When Rh5Ir in P4/mmm, tetragonal is calculated with r2SCAN, the C_abs/V of a small sphere in water (400–700 nm) is 6.3 μm²/μm³ and the C_abs/V of a small sphere in water (700–1350 nm) is 1.5 μm²/μm³.
When LaAgAl in Imm2 is calculated with r2SCAN, the C_abs/V of a small sphere in water (400–700 nm) is 20 μm²/μm³ and the C_abs/V of a small sphere in water (700–1350 nm) is 5.2 μm²/μm³.
When Ag2BiTe3 in Cmcm is calculated with r2SCAN+rVV10, the C_abs/V of a small sphere in water (400–700 nm) is 18 μm²/μm³ and the C_abs/V of a small sphere in water (700–1350 nm) is 5.8 μm²/μm³.
When Cu2Ag3In4 in C2/m, monoclinic is calculated with r2SCAN, the C_abs/V of a small sphere in water (400–700 nm) is 14 μm²/μm³ and the C_abs/V of a small sphere in water (700–1350 nm) is 2.6 μm²/μm³.